Calculated properties

r2SCAN+SOC run on La5AgSe8 (I-4) finished: Seebeck coefficient at zero doping and T = 900 K = -243 μV/K